crystal	space group	method	result
CuC2S2O6F6	P-1	DFT-HSE06	sizes of the largest moments within atomic spheres (Cu) 0.81 μB
LiYI3	P2_1/m	DFT-HSE06	sizes of the largest moments within atomic spheres (Y) 0.43 μB
C5H9BCl3CuNO3	Cc	DFT-HSE06	sizes of the largest moments within atomic spheres (Cu) 0.70 μB
NiCr2Ti3(PO4)6	P1	DFT-HSE06	sizes of the largest moments within atomic spheres (Cr) 3.27 μB; sizes of the largest moments within atomic spheres (Ni) 1.74 μB